Computed values

We ran HISS on tetragonal Fe4Ir (I4/m) and found that its cell volume V is 128.4 Å³ and its number of atoms in the cell is 10.
We ran PET-OMat-S (machine-learned potential) on trigonal K2CaMnV2O8 (P-3m1) and found that its conventional cell volume (Z = 1) is 204.3 Å³.
When hexagonal In2Ni2Te (P-6m2) is calculated with r2SCAN, the unit cell volume (Z = 1) is 101.0 Å³.
When K2S3 (Cmc21) is calculated with r²SCAN+rVV10, the volume of the unit cell (20 atoms) is 527.0 Å³ and the volume per atom is 26.35 Å³.
We ran r²SCAN+rVV10 on trigonal CdGeTe2 (P3m1) and found that its conventional cell volume is 245.4 Å³ and its number of atoms in the cell is 8.
When triclinic Lu2HgS4 (P-1) is calculated with r²SCAN+rVV10, the unit cell volume is 171.6 Å³, the number of atoms in the cell is 7 and the volume per atom is 24.51 Å³.
When rhombohedral NbRu3 (R-3m) is calculated with r2SCAN, the unit cell volume (hexagonal axes) is 174.1 Å³, the number of atoms in the cell is 12 and the volume per atom is 14.51 Å³.
We ran PBEsol on ScTi2NbC4 (Imma) and found that its volume of the conventional unit cell is 341.3 Å³ and its number of atoms in the cell is 32.
When monoclinic manganese metasilicate (MnSiO3) (P21/c) is calculated with revTPSS, the unit cell volume is 466.4 Å³ and the number of formula units Z is 8.
We ran r²SCAN+rVV10 on ZnAuTe2 (I-42d) and found that its unit-cell volume (Z = 4) is 459.5 Å³ and its volume per atom is 28.72 Å³.
When triclinic Sr16Bi7PdPtSc7O48 (P-1) is calculated with r2SCAN, the volume of the conventional unit cell is 1091 Å³, the number of formula units Z is 1 and the volume per atom is 13.64 Å³.
When rhombohedral AgAuReCl6 (R3) is calculated with rev-vdW-DF2, the cell volume V (hexagonal axes) is 617.6 Å³, the number of atoms in the cell is 27 and the volume per atom is 22.88 Å³.